crystal; space group; method; result
hexagonal Y6MnBi2; P-62m; r²SCAN+rVV10; "shear modulus 35.7 GPa; Young's modulus 88.5 GPa; Poisson ratio 0.24; density 6.44 g/cm³; hydrostatic bulk modulus 55.9 GPa; universal anisotropy index 0.28"
triclinic Cu2V6O15; P-1; r²SCAN; "shear modulus 43 GPa; Young's modulus 113 GPa"